Crystal & System & Theory & Seebeck coefficient at 300 K and an electron concentration of 10²⁰ cm⁻³ in the constant relaxation time approximation [μV/K] & Electron m*_cond at n = 10²⁰ cm⁻³ and 300 K [m_0] & Nv*K* for electrons (n = 10²⁰ cm⁻³, T = 300 K) & (S²σ)_max for electron doping (CRTA, τ = 10 fs, T = 300 K) [μW/(cm K²)] & n-type PF_max (best axis, 300 K, τ = 10 fs) [μW/(cm K²)] & Ratio of the maximum n-type power factor along the best axis to the worst-axis power factor at the same carrier concentration and 300 K \\
\hline
ordered chalcopyrite zinc tin phosphide & temperature: 300, bands: hse06, doping: 20 & Boltzmann transport at a constant relaxation time (r2SCAN's bands fitted to HSE06's, with spin-orbit coupling) & -131 & 0.25 & 9.2 & 24.4 & 26.4 & 1.2 \\